Calculations on LaBS3 (C2/m) with DFT (r2SCAN) yield a unit cell volume of 393.2 Å³ and a number of atoms in the cell of 20.

With RPBE, we obtain for Lu2ScTl9 (P-3m1) a conventional cell volume of 336.8 Å³ and a number of atoms in the cell of 12.